Ga2AlP2As in #156 was studied in PET-OMAD-S (machine-learned potential), where its unit cell volume (12 atoms) equals 252.5 Å³.